Computed values

When lithium neodymium titanium oxide (LiNdTiO₄) (P4/nmm) is calculated with DFT-r2SCAN, the root-mean-square displacement of lithium along the c axis at 298 K is 0.135 Å, the rms displacement of Li perpendicular to c at 298 K is 0.101 Å, the root-mean-square displacement of neodymium along the c axis at 298 K is 0.066 Å, the rms displacement of Nd perpendicular to c at 298 K is 0.071 Å, the root-mean-square displacement of titanium along the c axis at 298 K is 0.074 Å and the rms displacement of Ti perpendicular to c at 298 K is 0.058 Å. We ran TPSS on intermetallic TaCu₂ (I4/mmm) (remark: doubtful: it includes the strain energy of another functional's geometry) and found that its heat of formation is 0.12 eV atom⁻¹.